First-principles data

According to HISS+SOC, CaB$_{2}$HfO$_{6}$ [R-3c] has a cell volume (hexagonal axes, 60 atoms) of 677.7 Å³.

At the r²SCAN level, Na7Re2N7 [P1] shows a cell volume (Z = 1) of 266.4 Å³.

According to GGA-PBE, SiGe [Pmm2] has a cell volume of 176.7 Å³ and a number of formula units Z of 4.

At the optB86b-vdW level, Heusler Mn2VGa [Fm-3m] shows a cell volume of 192.2 Å³ and a number of atoms in the cell of 16.

According to PET-OMat-S (machine-learned potential), SnSi$_{2}$O$_{6}$ [C222] has a cell volume of 297.1 Å³ and a number of formula units Z of 2.

At the MACE-MPA-0 (machine-learned potential) level, InGaCuO$_{4}$ [R3m] shows a cell volume (hexagonal axes) of 252.9 Å³ and a number of atoms in the cell of 21.

At the r2SCAN+rVV10 level, ZnCdAl$_{2}$As$_{2}$O$_{2}$ [P2$_{1}$] shows a cell volume of 277.3 Å³ and a number of formula units Z of 2.

At the optB86b-vdW level, C [R-3m] shows a cell volume (hexagonal axes) of 107.2 Å³ and a number of atoms in the cell of 12.

According to GGA-PBEsol, Mg$_{4}$SSe$_{2}$Te [I-42m] has a cell volume of 428.2 Å³, a number of formula units Z of 2 and a volume per atom of 26.76 Å³.

According to GGA-PBEsol, CdBeSSe [P3m1] has a cell volume of 82.62 Å³ and a number of formula units Z of 1.

According to vdW-DF-cx, BaZnOS [Cmcm] has a cell volume (16 atoms) of 303.8 Å³.

At the HISS level, H$_{4}$NiO$_{2}$Br$_{2}$ [C2/m] shows a cell volume (18 atoms) of 272.6 Å³ and a volume per atom of 15.15 Å³.

According to MACE-MPA-0 (machine-learned potential), TaWMo$_{2}$ [Cmm2] has a cell volume of 131.4 Å³, a number of atoms in the cell of 8 and a volume per atom of 16.42 Å³.

At the r²SCAN level, PtNi$_{2}$Al$_{3}$ [Fmm2] shows a cell volume of 320.2 Å³, a number of formula units Z of 4 and a volume per atom of 13.34 Å³.

At the r2SCAN+rVV10 level, Ac$_{2}$BiSbO$_{2}$ [P-4m2] shows a cell volume of 160.0 Å³ and a number of formula units Z of 1.

According to GGA-PBEsol, Ni$_{3}$Ga [I4/mmm] has a cell volume of 87.86 Å³ and a number of atoms in the cell of 8.